{"compound": "YMg7", "space_group": "I4/mmm", "method": "r2SCAN", "bare Drude plasma energy [eV]": 5.36, "smallest principal value of unscreened ħω_p [eV]": 4.14, "lowest plasmon excitation energy [eV]": 11.08, "localized surface plasmon resonance quality factor −ε1/ε2 at 633 nm": 0.94, "αs (opaque sample) [%]": 25, "daylight transmission at 10 nm thickness [%]": 21}